DFT results

Within r2SCAN+U, Tl3UCl7 (P1) is found to have an effective density of valence states at 300 K of 9.2e+19 per cm³, a distance to the next valence band of its spin of 0.06 eV and a distance to the valence top of the other spin of 0.61 eV. When CaFe2O4 (Pnma) is measured, the density is 4.81 g/cm³. Within r²SCAN, CaFe2O4 (calcium ferrite) (Cmcm) is found to have a density of 4.82 g/cm³, an energy above competing phases of 32 meV/atom and a cohesive energy of 5.38 eV/atom. Within BLYP, LaNi4Al (Cmmm) is found to have a calculated band gap of 0.00 eV. Within r²SCAN, CuGa3Cr8Se16 (P-4m2) is found to have a bulk modulus of 73 GPa.